| crystal | symmetry | method | remark | magnetic moment [μB per formula unit] |
|---|---|---|---|---|
| V4AuC3 | P63/mmc, hexagonal | r2SCAN | - | 0.00 |
| SrMg5P4 | P-3m1, trigonal | r2SCAN | - | 0.00 |
| Li2PdF4 | I4/m, tetragonal | r²SCAN+rVV10 | - | 0.00 |
| Sc7Ga2Te2 | Imm2, orthorhombic | r²SCAN+rVV10 | - | 0.00 |
| NpRuSbH2 | Cmcm, orthorhombic | r2SCAN | - | 4.23 |
| Mg3Al2O6 | C2/m, monoclinic | HSE06 | - | 0.00 |
| Co7Zn3Ga4 | R3, rhombohedral | PBE | another spin order may be lower | 6.40 |
| CrIr2Ge | Fm-3m, cubic | WC | another spin order may be lower | 3.97 |
| molybdenite (MoS2) | P63/mmc, hexagonal | r²SCAN+D4 | - | 0.00 |
| Nb3TaCo4Si4 | Pmm2, orthorhombic | PBEsol | another spin order may be lower | 0.81 |
| ZrH | R-3m | r2SCAN | - | 0.00 |
| PbCuF7 | Imma, orthorhombic | PBE | - | 0.00 |